{"formula": "BaBi3Fe3TiO12", "sg": "No. 146", "xc": "DFT-r2SCAN", "Wulff shape flatness": 1}